First-principles data

Within DFT (r2SCAN), Cu3PSe2S2 [Pmn21] (at 300 K) is found to have a 50% thermal conductivity accumulation frequency of 35 cm⁻¹ and a 90% thermal conductivity accumulation frequency of 59 cm⁻¹.